DFT results

With DFT-r2SCAN, we obtain for Re2TcO6 (P-31m) a formation energy of -1.62 eV/atom.
With constrained RPA (on r²SCAN's bands without spin), we obtain for Na2Co(CO3)2 (R-3) (bands: r2scan) a repulsion U in the frontier d bands by constrained RPA of 5.8 eV, a Hund's coupling J in the frontier d bands by constrained RPA of 0.57 eV, a ratio U/W of the frontier d bands by constrained RPA of 2.72 and a ratio of the cost of moving an electron between two ions to its orbitals' spread by hopping of 8.04.
Calculations on K2VCl3F (Immm) with PET-OMat-S (machine-learned potential) (remark: not the ground state) yield a volume of 24.8 Å³/atom.
Calculations on NiBa$_{4}$SbO$_{8}$ (Cmmm) (300 K) with r²SCAN+U yield a lattice thermal conductivity of 4.7 W/(m K), an isotopically pure lattice thermal conductivity of 4.8 W/(m K), a lattice thermal conductivity in 100 nm grains of 3.2 W/(m K), a lattice thermal diffusivity of 2.1 mm²/s, an isochoric heat capacity of 2.25 MJ/(m³ K) and a heat capacity weighted anharmonic linewidth percent of frequency of 2.4.
Calculations on the Cu$_{2}$BiO$_{4}$ (211) surface (I4$_{1}$/a) (BiO termination above O, from the bulk band edges) with DFT-HSE06 yield a surface electron affinity of 4.43 eV.
With r²SCAN+rVV10, we obtain for AlGaIr$_{2}$Ca (P4/nmm) a density of 9.80 g/cm³, a cohesive energy of 5.63 eV/atom and a states at Fermi level of 0.231 per eV per atom.
With HSE06 + SOC, we obtain for CB electrons in InCuP$_{2}$Se$_{6}$ (P$\bar{3}$1c) a Seebeck coefficient at 300 K (doping 1e+18 per cm³) of -289 μV/K, a Seebeck coefficient at 300 K (doping 1e+19 per cm³) of -117 μV/K and a Seebeck coefficient at 300 K (doping 1e+20 per cm³) of -50 μV/K.
Calculations on Eu on Sn's site in ilmenite-type TiSnO3 (R-3) with r²SCAN+rVV10 with HSE06 band edges yield a transition level below conduction band (+1/0) of 1.84 eV.
With DFT-r2SCAN, we obtain for pseudo-hollandite Cr$_{5}$RbSe$_{8}$ (600 K) a frequency below which heat is carried (50%) of 64 cm-1 and a frequency below which heat is carried (90%) of 142 cm-1.
Calculations on Ga$_{3}$PtSr (I4mm) with DFT-r2SCAN yield a width of hyperbolic range of 0.00 eV and a mean interband ε2 from 800 to 2500 nm of 36.
With PET-OMat-S (machine-learned potential), we obtain for Ga$_{3}$In$_{4}$P$_{5}$As$_{2}$ (R3m) a formation energy of 0.01 eV/atom.
Calculations on Mn on Th's site in ThNI (P4/nmm) with r²SCAN+rVV10 with HSE06 band edges (remark: further charges may be stable) yield a zero phonon line (hole capture at charge -2) of 2.79 eV, a relaxation energy (hole capture at charge -2) of 0.83 eV, a mean phonon energy (hole capture at charge -2) of 57 meV, a lower bound on the Huang Rhys factor (hole capture at charge -2) of 14.4, a classical barrier to nonradiative capture (hole capture at charge -2) of 1.17 eV and an emission peak if radiative (hole capture at charge -2) of 1.96 eV.
Calculations on the PdCo$_{4}$Hf$_{5}$ (101) surface (P4/mmm) (film 9.2 angstroms in thickness) with r²SCAN+rVV10 yield a net magnetic moment of 0.48 μB/atom.
With DFT-r2SCAN, we obtain for Sc$_{2}$CaSi$_{2}$ (P4/mbm) a net magnetic moment of 0.00 μB/atom.
Calculations on the IrBa$_{2}$O$_{4}$ (101) surface (I4$_{1}$/acd) (O termination above BaO and Ir) with DFT-r2SCAN yield an outer atoms move out from slab middle (O) of 0.06 Å.
Calculations on Co3Pd (P-6m2) with DFT-r2SCAN (remark: metallic, and in good metals electrons carry most of the heat) yield a bulk over shear modulus of 2.39, a longitudinal sound speed of 5.72 km/s, a transverse sound speed of 2.97 km/s, a mean sound speed of 3.32 km/s, a Debye temperature of 432 K and a minimum lattice thermal conductivity of 1.2 W/(m K).
With r²SCAN+U, we obtain for TaNpCsO$_{6}$ (Imma) a nearest neighbours (Ta–O) of 1.95 Å, a nearest neighbours (Np–O) of 2.04 Å and a nearest neighbours (Cs–O) of 3.32 Å.
With r²SCAN+rVV10 shifted to the HSE06 gap, we obtain for PdMgCsCl$_{6}$ (C2) a theoretical onset above band gap of 0.07 eV, an onset of direct absorption at 10 per μm of 3.07 eV, a direct absorption at 589 nm of 0.15 per μm and an efficiency of an ideal solar cell 0.5 μm thick by direct absorption of 7.8 %.
With r²SCAN + SOC, we obtain for InZn$_{3}$AgS$_{5}$ (P1) a undoped Seebeck coefficient with scattering by density of states (900 K) of -957 μV/K.
With HSE03, we obtain for ZrTa2Rh9 (P-3m1) (+2% uniaxial strain along [11-20]) a theoretical band gap of 0.00 eV.
Calculations on Cr$_{2}$C$_{3}$N$_{6}$ (R$\bar{3}$c) (600 K) with DFT-r2SCAN yield a cubic forces at classical thermal displacements percent of harmonic of 21.
Calculations on Y$_{4}$PSeS$_{2}$ (P2/m) with DFT-r2SCAN yield a plasma frequency of 4.61 eV, a rms Fermi velocity of 7.06 ×10⁵ m/s, a resistivity times mean free path of 17.2 ×10⁻¹⁶ Ω m², a lowest plasma frequency of 3.89 eV, a highest plasma frequency of 4.98 eV and a resistivity times mean free path along best axis of 15.1 ×10⁻¹⁶ Ω m².
With r²SCAN with HSE06 band edges, we obtain for a F substitutional on O in Pb$_{2}$O$_{3}$ (P2$_{1}$/c) (position 4e, fractional coordinates 0.37, 0.13, 0.76, with the crystal's decomposition phases as atomic reservoirs) (remark: further charges may be stable) a formation energy with Fermi level at valence band top (charge +1) of -0.67 eV and a formation energy with Fermi level at valence band top (charge -1) of 2.34 eV.
With DFT-r2SCAN, we obtain for Y2Ir3ZnSi4 (P-4m2) a states at the Fermi level per eV per atom of its element (Y 4d) of 0.58, a states at the Fermi level per eV per atom of its element (Ir 5d) of 0.51, a states at the Fermi level per eV per atom of its element (Zn 3d) of 0.021 and a states at the Fermi level per eV per atom of its element (Si 3p) of 0.31.